{"compound": "orthorhombic In2VO5", "space_group": "Cmcm", "method": "DFT-HSE06", "calculated smallest direct gap [eV]": 2.78}
{"compound": "tetragonal RbTlBr2", "space_group": "P4/mmm", "method": "DFT-HSE06", "calculated smallest direct gap [eV]": 3.47, "calculated Eg^SOC [eV]": 2.36, "calculated direct gap Eg,dir with spin-orbit coupling included [eV]": 3.09}
{"compound": "monoclinic tungsten difluoride dioxide (WO2F2)", "space_group": "Cc", "method": "r2SCAN+rVV10", "calculated smallest direct gap [eV]": 3.64, "calculated Eg^SOC [eV]": 2.83}
{"compound": "monoclinic cesium trifluoromethoxide (CsCOF3)", "space_group": "P2_1/c", "method": "DFT-HSE06", "calculated smallest direct gap [eV]": 8.06, "calculated Eg^SOC [eV]": 8.01}
{"compound": "trigonal AcIF2", "space_group": "P-3m1", "method": "DFT-HSE06", "calculated smallest direct gap [eV]": 5.40, "calculated Eg^SOC [eV]": 5.02, "calculated direct gap Eg,dir with spin-orbit coupling included [eV]": 5.02}
{"compound": "triclinic SbI2F", "space_group": "P-1", "method": "DFT-HSE06", "calculated smallest direct gap [eV]": 2.93}
{"compound": "hexagonal YAuS2", "space_group": "P6_3/mmc", "method": "DFT-HSE06", "calculated smallest direct gap [eV]": 3.18, "calculated Eg^SOC [eV]": 2.54, "calculated density [g/cm3]": 5.40, "formation energy with respect to competing phases [meV per atom]": 26}
{"compound": "trigonal CsTa3O6(SeO3)2", "space_group": "P-3m1", "system": "using the r²SCAN-relaxed structure", "method": "DD-r2SCANH with spin-orbit coupling", "calculated smallest direct gap [eV]": 5.28}
{"compound": "monoclinic Ca2Mg5Si8O22F2", "space_group": "C2/m", "method": "GW (G0W0@r2SCAN)", "calculated smallest direct gap [eV]": 8.76, "quasiparticle weight at the valence band maximum": 0.81, "Z_CBM": 0.87}
{"compound": "CaAlIO6", "space_group": "P-31c", "method": "DFT-HSE06", "calculated smallest direct gap [eV]": 5.16, "calculated Eg^SOC [eV]": 5.07, "calculated direct gap Eg,dir with spin-orbit coupling included [eV]": 5.16}
{"compound": "trigonal RbBiHgF6", "space_group": "P312", "method": "DFT-r2SCAN", "calculated smallest direct gap [eV]": 3.87, "calculated Eg^SOC [eV]": 3.68}
{"compound": "Zr3GeO8", "space_group": "I-42m", "method": "r2SCANh", "calculated smallest direct gap [eV]": 5.72, "calculated Eg^SOC [eV]": 5.51, "calculated density [g/cm3]": 6.02, "formation energy with respect to competing phases [meV per atom]": 3}
{"compound": "orthorhombic YCrS3", "space_group": "Pnma", "method": "DFT-r2SCAN", "calculated smallest direct gap [eV]": 0.71}
{"compound": "hexagonal Tl3Ga9O2S13", "space_group": "P-6", "method": "DFT-r2SCAN", "calculated smallest direct gap [eV]": 2.54, "calculated Eg^SOC [eV]": 2.32}
{"compound": "CsYZnSe3", "space_group": "Cmcm", "method": "MS2", "calculated smallest direct gap [eV]": 2.53, "expt.": "band gap = 2.29 eV (orthorhombic, single crystal, (001) face)"}
{"compound": "monoclinic RaW(PO4)2", "space_group": "C2/m", "method": "DFT-HSE06", "calculated smallest direct gap [eV]": 1.75}
{"compound": "beta-Ge3N4", "space_group": "P63/m", "method": "DFT-HSE06", "calculated smallest direct gap [eV]": 3.70, "calculated Eg^SOC [eV]": 3.70}
{"compound": "monoclinic K3PmY2Te6", "space_group": "C2/m", "method": "DFT-HSE06", "remark": "4f levels left out", "calculated smallest direct gap [eV]": 2.57, "calculated Eg^SOC [eV]": 1.64, "calculated direct gap Eg,dir with spin-orbit coupling included [eV]": 2.45}
{"compound": "CsHfO2F", "space_group": "P4/mmm", "method": "DFT-HSE06", "calculated smallest direct gap [eV]": 4.82, "calculated Eg^SOC [eV]": 4.20}
{"compound": "tetragonal barium tritelluride (BaTe3)", "space_group": "P-42_1m", "method": "r2SCANh", "calculated smallest direct gap [eV]": 1.65, "calculated Eg^SOC [eV]": 1.51, "calculated density [g/cm3]": 5.96, "formation energy with respect to competing phases [meV per atom]": 7}
{"compound": "cubic Rb2KCrF6", "method": "DFT-HSE06", "calculated smallest direct gap [eV]": 6.02}
{"compound": "triclinic V2O3F3", "space_group": "P1", "method": "r2SCAN+U", "calculated smallest direct gap [eV]": 1.53}
{"compound": "C9H21Bi", "space_group": "Pc", "method": "DFT-HSE06", "calculated smallest direct gap [eV]": 4.70, "calculated Eg^SOC [eV]": 4.42, "calculated direct gap Eg,dir with spin-orbit coupling included [eV]": 4.43}
{"compound": "triclinic C13H19NO2", "space_group": "P-1", "method": "DFT-HSE06", "calculated smallest direct gap [eV]": 4.37, "calculated Eg^SOC [eV]": 4.37}
{"compound": "monoclinic SbP2O7", "space_group": "P2_1/c", "method": "DFT-r2SCAN", "calculated smallest direct gap [eV]": 0.42, "calculated Eg^SOC [eV]": 0.28}
{"compound": "RbLiNbCl6", "space_group": "P-31c", "method": "DFT-HSE06", "calculated smallest direct gap [eV]": 1.69}
{"compound": "trigonal rubidium gadolinium bis(molybdate) (RbGdMo2O8)", "space_group": "P-3m1", "method": "DFT-HSE06", "calculated smallest direct gap [eV]": 5.54}
{"compound": "orthorhombic YGeSbO5", "space_group": "Pbca", "method": "DFT-HSE06", "calculated smallest direct gap [eV]": 4.50, "calculated Eg^SOC [eV]": 4.46, "calculated direct gap Eg,dir with spin-orbit coupling included [eV]": 4.48}
{"compound": "tetragonal Hg2SnSe4", "space_group": "I-4", "method": "DFT-HSE06", "calculated smallest direct gap [eV]": 1.01, "calculated Eg^SOC [eV]": 0.87, "calculated direct gap Eg,dir with spin-orbit coupling included [eV]": 0.87}
{"compound": "NaTl3Pa2S6", "space_group": "C2/m", "method": "DFT-HSE06", "calculated smallest direct gap [eV]": 1.65}
{"compound": "KUTiO5", "space_group": "C2/c", "method": "DFT-HSE06", "calculated smallest direct gap [eV]": 3.81}
{"compound": "rhombohedral PbThCl6", "space_group": "R-3", "method": "DFT-HSE06", "calculated smallest direct gap [eV]": 5.13, "calculated Eg^SOC [eV]": 4.36, "calculated direct gap Eg,dir with spin-orbit coupling included [eV]": 4.42}